At the r²SCAN shifted to the HSE06 gap level, BeCdSn2P4 (I-4) shows a refractive index at long wavelengths of 3.13, an electronic permittivity of 9.78, a refractive index at 589 nm of 3.64, a birefringence at long wavelengths of 0.015, a birefringence at 589 nm of 0.043 and an onset of direct absorption at 1 per μm of 1.67 eV. At the r2SCAN meta-GGA level, Mg2Ag5Au (Pbam) shows an absorption of a small sphere in water (400 to 700 nm) of 28 μm²/μm³ and an absorption of a small sphere in water (700 to 1350 nm) of 0.73 μm²/μm³. At the r²SCAN+SOC level, Tl2Ti(BO3)2 (R-3m) shows a valence spin splitting of 0.00 meV, a valence spin splitting coefficient α of 0.00 eV Å, a conduction spin splitting of 0.00 meV and a conduction spin splitting coefficient α of 0.00 eV Å. At the r2SCAN meta-GGA level, a pair made of In at a substitutional site and As at a substitutional site (In_Si–As_Si) in diamond cubic silicon (Fd-3m) shows a binding energy (positive if they attract) (As_Si(+1) + In_Si(-1) → As_Si–In_Si(0)) of 0.80 eV.